According to DFT (r2SCAN), CaAuIn3 intermetallic (space group I4mm) has a worst-axis resistivity scaling figure of merit ρ0 × λ of 35.0 ×10⁻¹⁶ Ω m². At the DFT (r2SCAN) level, PdAu5Zn6 intermetallic (space group Immm) shows a worst-axis resistivity scaling figure of merit ρ0 × λ of 10.2 ×10⁻¹⁶ Ω m². According to DFT (r2SCAN), SrGa2Al2 intermetallic (space group I4/mmm) has a worst-axis resistivity scaling figure of merit ρ0 × λ of 41.3 ×10⁻¹⁶ Ω m². According to DFT (r2SCAN), the strontium iridium platinum silicide Sr2Ir3PtSi4 (space group P-4m2) has a worst-axis resistivity scaling figure of merit ρ0 × λ of 42.4 ×10⁻¹⁶ Ω m². According to DFT (r2SCAN), the barium copper antimonide BaCu2Sb2 (space group P4/nmm) has a worst-axis resistivity scaling figure of merit ρ0 × λ of 61.2 ×10⁻¹⁶ Ω m². At the DFT (r2SCAN) level, HfTi4Ta (space group C2/m) shows a worst-axis resistivity scaling figure of merit ρ0 × λ of 20.3 ×10⁻¹⁶ Ω m². At the DFT (r2SCAN) level, the strontium nickel palladium antimonide Sr2NiPd3Sb4 (space group P-4m2) shows a worst-axis resistivity scaling figure of merit ρ0 × λ of 47.8 ×10⁻¹⁶ Ω m². According to DFT (r2SCAN), Hf4SnGeN2 (space group P-6m2) has a worst-axis resistivity scaling figure of merit ρ0 × λ of 30.2 ×10⁻¹⁶ Ω m². At the DFT (r2SCAN) level, ScMgIr2Ga2 intermetallic (space group P-3m1) shows a worst-axis resistivity scaling figure of merit ρ0 × λ of 32.1 ×10⁻¹⁶ Ω m². At the DFT (r2SCAN) level, NiCuZn4 intermetallic (space group C2/m) shows a worst-axis resistivity scaling figure of merit ρ0 × λ of 11.9 ×10⁻¹⁶ Ω m². At the r²SCAN+rVV10 level, La5NiTe2 (space group Pbam) shows a worst-axis resistivity scaling figure of merit ρ0 × λ of 44.9 ×10⁻¹⁶ Ω m² and a degree of transport spin polarisation of 18 %. At the DFT (r2SCAN) level, V4CoRh4 intermetallic (space group I4/mmm) shows a worst-axis resistivity scaling figure of merit ρ0 × λ of 15.4 ×10⁻¹⁶ Ω m² and a degree of transport spin polarisation of 24 %. According to DFT (r2SCAN), the calcium palladium germanide Ca2Pd6Ge (space group C2/m) has a worst-axis resistivity scaling figure of merit ρ0 × λ of 28.8 ×10⁻¹⁶ Ω m². According to r²SCAN+rVV10, BaGaBi intermetallic (space group P6_3mc) has a worst-axis resistivity scaling figure of merit ρ0 × λ of 281 ×10⁻¹⁶ Ω m². According to DFT (r2SCAN), the hafnium iridium silicide Hf2Ir3Si (space group R-3m) has a worst-axis resistivity scaling figure of merit ρ0 × λ of 17.1 ×10⁻¹⁶ Ω m². At the DFT (r2SCAN) level, the lanthanum iridium boride LaIr12B6 (space group R-3m) shows a worst-axis resistivity scaling figure of merit ρ0 × λ of 18.2 ×10⁻¹⁶ Ω m². At the DFT (r2SCAN) level, LaZnGa4 intermetallic (space group Cmcm) shows a worst-axis resistivity scaling figure of merit ρ0 × λ of 16.2 ×10⁻¹⁶ Ω m². At the r²SCAN+rVV10 level, the barium palladium nitride Ba6PdN2 (space group C2/m) shows a worst-axis resistivity scaling figure of merit ρ0 × λ of 116 ×10⁻¹⁶ Ω m² and a degree of transport spin polarisation of 8 %. At the DFT (r2SCAN) level, LaMoMnSi2 (space group I-4m2) shows a worst-axis resistivity scaling figure of merit ρ0 × λ of 62.7 ×10⁻¹⁶ Ω m² and a degree of transport spin polarisation of -40 %. According to DFT (r2SCAN), the strontium silver arsenide SrAg2As2 (space group P4/nmm) has a worst-axis resistivity scaling figure of merit ρ0 × λ of 67.4 ×10⁻¹⁶ Ω m². According to DFT (r2SCAN), YNiGa2 (space group Cmmm) has a worst-axis resistivity scaling figure of merit ρ0 × λ of 49.1 ×10⁻¹⁶ Ω m². At the DFT (r2SCAN) level, Y3Mg3Zn8 (space group Immm) shows a worst-axis resistivity scaling figure of merit ρ0 × λ of 21.7 ×10⁻¹⁶ Ω m². At the DFT (r2SCAN) level, Mg6Ni5Cu (space group Cmmm) shows a worst-axis resistivity scaling figure of merit ρ0 × λ of 12.8 ×10⁻¹⁶ Ω m² and a degree of transport spin polarisation of 52 %. At the DFT (r2SCAN) level, Pd2Cu3Au3 (space group Immm) shows a worst-axis resistivity scaling figure of merit ρ0 × λ of 11.3 ×10⁻¹⁶ Ω m². According to DFT (r2SCAN), Y2MgPd5Zn2 intermetallic (space group P4/mbm) has a worst-axis resistivity scaling figure of merit ρ0 × λ of 23.5 ×10⁻¹⁶ Ω m². According to DFT (r2SCAN), Ca2LaCu4Si4 (space group Immm) has a worst-axis resistivity scaling figure of merit ρ0 × λ of 18.5 ×10⁻¹⁶ Ω m². According to DFT (r2SCAN), TiTa5 (space group Cmmm) has a worst-axis resistivity scaling figure of merit ρ0 × λ of 9.04 ×10⁻¹⁶ Ω m². According to DFT (r2SCAN), ScZr6In intermetallic (space group P-6m2) has a worst-axis resistivity scaling figure of merit ρ0 × λ of 60.0 ×10⁻¹⁶ Ω m². According to DFT (r2SCAN), Au3Al intermetallic (space group C2/m) has a worst-axis resistivity scaling figure of merit ρ0 × λ of 13.9 ×10⁻¹⁶ Ω m². At the DFT (r2SCAN) level, Ag7Zn3Ga2 intermetallic (space group Fmmm) shows a worst-axis resistivity scaling figure of merit ρ0 × λ of 11.6 ×10⁻¹⁶ Ω m². At the r²SCAN+rVV10 level, the silver indium titanium telluride AgInTiTe3 (space group P2_1/m) shows a worst-axis resistivity scaling figure of merit ρ0 × λ of 924 ×10⁻¹⁶ Ω m². At the DFT (r2SCAN) level, RaCrN3 (space group P21/m) shows a worst-axis resistivity scaling figure of merit ρ0 × λ of 219 ×10⁻¹⁶ Ω m² and a degree of transport spin polarisation of 100 %.